[r²SCAN] barium strontium oxide BaSr3O4 (space group Pm-3m, #221), (210) face: surface energy per unit area = 0.80 J/m²
[r2SCAN + SOC] intermetallic ZrTi2Ni9 (space group R-3m, #166), holes (remark: The undoped crystal's own electrons and holes change the coefficient by 10 μV/K or more up to 10²¹ per cm³ at 300 K, up to 10²¹ at 600 K and up to 10²¹ at 900 K, and the second set's often at heavier doping and lower temperature too. Those values, of which some even have their sign reversed, hang on the overlap, and on giving electrons and holes the same relaxation time. HSE06 gives these bands no gap): largest ratio of power factor to scattering time at room temperature = 0.15 ×10¹⁰ W/(m K² s), largest ratio of power factor to scattering time at 600 K = 1.9 ×10¹⁰ W/(m K² s), largest ratio of power factor to scattering time at 900 K = 3.6 ×10¹⁰ W/(m K² s)
[r2SCAN+rVV10] amorphous Ti86Ta14 oxide (remark: a learned potential made the glass): harmonic phonon specific heat at 500 K = 0.679 kJ/(kg K), harmonic phonon specific heat at 600 K = 0.705 kJ/(kg K)
[r²SCAN] zirconium carbide Zr6C5 (space group C2/m, #12): bare Drude plasma energy = 3.53 eV, minimum unscreened ħω_p over polarizations = 3.20 eV, lowest bulk plasmon energy = 19.64 eV, solar absorptance at zero transmittance = 54 %, light transmittance τ_v of a 10 nm layer = 29 %, width of the photon-energy range with hyperbolic dispersion = 0.00 eV
[r2SCAN+U] barium molybdenum oxide Ba2MoO4 (space group Immm, #71): unsigned quadrupole coupling constant (QCC) of Mo = 2.26 MHz, highest-frequency Mo NQR line = 0.606 MHz
[EAM (force field)] intermetallic TaW3 (space group P2/m, #10): bulk modulus K = 278 GPa
[r2SCAN+U+rVV10] MoCl5 (space group P-1): distance to the convex hull = 0.0 meV atom⁻¹, density ρ = 3.04 g cm⁻³ [experimental value: MoCl5 (monoclinic, C2/m): density 2.928 g/cm³]
[r²SCAN] SmOCl (space group P4/nmm), at 300 K: κ_lat (a axis) = 7.8 W/(m K), κ_ph ∥ b = 7.8 W/(m K), c-axis lattice thermal conductivity = 1.9 W/(m K)
[r²SCAN] ZrNi2Si2 (space group I4/mmm): density of states at the Fermi level = 0.51 per eV per atom
[r2SCAN+U] DyCrO4 (dysprosium chromate(V)) (space group I4122, #98): F_vib(50 K) = 69 meV atom⁻¹, F_vib(100 K) = 67 meV atom⁻¹, F_vib(200 K) = 57 meV atom⁻¹, F_vib(298 K) = 40 meV atom⁻¹, F_vib(600 K) = -49 meV atom⁻¹, F_vib(1000 K) = -222 meV atom⁻¹
[r2SCAN+rVV10 with HSE06 band edges] lithium barium arsenide LiBaAs (space group P-6m2, #187), V_Li defect (remark: further charges may be stable): (+3/-1) defect level above the top of the valence band = 0.08 eV, (+3/-1) defect level below the bottom of the conduction band = 1.15 eV
[GW (G₀W₀@r2SCAN)] In2SbP (space group I-42d, #122): calculated energy band gap = 0.72 eV
[LDA] intermetallic SrAg8Ga4 (space group P-1, #2): density of states within about 0.4 eV of the Fermi energy = 0.312 states/eV per atom
[r²SCAN] intermetallic Ca3ScIn12 (space group P4/mmm, #123): ρ × λ (worst axis) = 14.6 ×10⁻¹⁶ Ω m²
[r2SCAN+rVV10 shifted to the HSE06 gap] C9H8S3 (space group P212121, #19): long-wavelength index of refraction = 1.97, electronic dielectric constant = 3.86, n(589 nm) = 2.06, Δn(λ → ∞) = 0.278, birefringence at 589 nm = 0.322, constringence = 12
[r2SCAN+rVV10] rhombohedral bismuth selenide (0001) deposited on rhombohedral MgB9N(10-11): interfacial work of separation = 1.24 J/m², shortest distance across the interface = 2.07 Å, interface dipole potential = 0.05 eV
[r2SCAN + SOC] K2CdGeBr6 (space group R3, #146): r2SCAN gap with SOC = 2.00 eV
[r2SCAN+rVV10] MnAu2(CN)8·8H2O (space group P-1, #2): calculated energy band gap = 1.73 eV
[r²SCAN] intermetallic Mg2In (space group P-62m, #189): average self-force constant of Mg = 48 N/m, average self-force constant of In = 65 N/m
[r2SCAN+U] Fe0.25Ni0.75WO4 (space group P2/c, #13), random alloy: site-averaged size of the atomic-sphere spin moment on iron = 3.42 Bohr magnetons, site-averaged size of the atomic-sphere spin moment on nickel = 1.71 Bohr magnetons
[PBE0] monoclinic zirconium(IV) oxide, Ca_Zr-Nb_Zr (remark: the host may rearrange around Ca_Zr–Nb_Zr(+1); the host may rearrange around Ca_Zr(0)): pairing energy (isolated defects minus complex) for Ca_Zr^× + Nb_Zr^• → (Ca_Zr–Nb_Zr)^• = 0.19 eV
[r²SCAN] yttrium gold silicide YAuSi (space group Immm, #71): plasma energy = 3.11 eV, rms Fermi velocity ⟨v_F²⟩^(1/2) = 4.47 ×10⁵ m/s, bulk resistivity × electron mean free path = 26.1 ×10⁻¹⁶ Ω m², smallest principal plasma frequency = 2.79 eV, largest principal plasma frequency = 3.37 eV, ρλ along the most favorable axis = 18.9 ×10⁻¹⁶ Ω m²
[r²SCAN] Hf2Mn3Ga (space group P63/mmc), (10-10) surface, 12.7 Å film: surface energy per unit area = 1.41 J/m²
[r²SCAN] YbSi3 (space group I4/mmm) (remark: metallic, and in good metals electrons carry most of the heat): Pugh ratio (K/G) = 1.23, longitudinal speed of sound = 5.03 km s⁻¹, transverse acoustic velocity = 3.14 km s⁻¹, average elastic wave velocity v_m = 3.46 km s⁻¹, Debye characteristic temperature = 401 K, glass limit of κ_lat = 0.95 W/(m K)